DFT results

r2SCAN+rVV10 shifted to the HSE06 gap gives NaICl₂ (R-3m) a long-wavelength limit of the optical refractive index n∞ of 1.87, an electronic contribution to the dielectric constant of 3.51, an index of refraction at 589 nm of 1.95, an optical birefringence (λ → ∞) of 0.702, a 589 nm birefringence of 0.824 and an absorption threshold for vertical transitions at α = 1 μm⁻¹ of 3.25 eV.

r2SCAN shifted to the HSE06 gap+SOC gives Cs₅TlCl₆ (C2/m) a long-wavelength limit of the optical refractive index n∞ of 1.66, an electronic contribution to the dielectric constant of 2.74, an index of refraction at 589 nm of 1.68, an optical birefringence (λ → ∞) of 0.001, a 589 nm birefringence of 0.001 and a V-number of 33.

r2SCAN shifted to the HSE06 gap gives CdPu₂O₈ (C2/m) a long-wavelength limit of the optical refractive index n∞ of 2.33, an electronic contribution to the dielectric constant of 5.41, an index of refraction at 589 nm of 2.54, an optical birefringence (λ → ∞) of 0.531, a 589 nm birefringence of 0.755 and an absorption threshold for vertical transitions at α = 1 μm⁻¹ of 2.59 eV.

r2SCAN shifted to the HSE06 gap gives Li₂CdGeF₈ (Cmmm) a long-wavelength limit of the optical refractive index n∞ of 1.45, an electronic contribution to the dielectric constant of 2.11, an index of refraction at 589 nm of 1.46, an optical birefringence (λ → ∞) of 0.027, a 589 nm birefringence of 0.029 and a V-number of 88.

r2SCAN shifted to the HSE06 gap gives strontium niobium oxynitride (P4₂/mcm) a long-wavelength limit of the optical refractive index n∞ of 2.76, an electronic contribution to the dielectric constant of 7.63, an index of refraction at 589 nm of 3.27, an optical birefringence (λ → ∞) of 0.409, a 589 nm birefringence of 1.300 and an absorption threshold for vertical transitions at α = 1 μm⁻¹ of 1.44 eV.

r2SCAN shifted to the HSE06 gap gives Na₅Eu₄Si₄O₁₆F (I-4) a long-wavelength limit of the optical refractive index n∞ of 1.72, an electronic contribution to the dielectric constant of 2.96, an index of refraction at 589 nm of 1.76, an optical birefringence (λ → ∞) of 0.012, a 589 nm birefringence of 0.020 and a V-number of 21.

r2SCAN+U shifted to the HSE06 gap predicts that NaAgCrCl₆ (C2) has a long-wavelength limit of the optical refractive index n∞ of 2.06, an electronic contribution to the dielectric constant of 4.23, an index of refraction at 589 nm of 2.73, an optical birefringence (λ → ∞) of 0.387, a 589 nm birefringence of 1.728 and an absorption threshold for vertical transitions at α = 1 μm⁻¹ of 1.45 eV.

r2SCAN shifted to the HSE06 gap predicts that Li₃Cr₂TiSe₆ (C2/m) has a long-wavelength limit of the optical refractive index n∞ of 2.88, an electronic contribution to the dielectric constant of 8.31, an index of refraction at 589 nm of 3.04, an optical birefringence (λ → ∞) of 0.400, a 589 nm birefringence of 0.662 and an absorption threshold for vertical transitions at α = 1 μm⁻¹ of 1.56 eV.